Computed values

According to r2SCAN+rVV10, ordered AgTe0.5Se1.5 (Cc) has a conventional cell volume (24 atoms) of 546.5 Å³. According to PBEsol, Al4Ir5Nb (P4/mmm) has a cell volume V of 137.9 Å³ and a number of atoms in the cell of 10. According to r2SCAN+D3(BJ)-ATM, N4NbV3 (P4/mmm) has a unit cell volume (Z = 1) of 73.59 Å³. At the r²SCAN level, GaLaPtSi (Cmcm) shows a unit cell volume of 328.6 Å³ and a number of atoms in the cell of 16.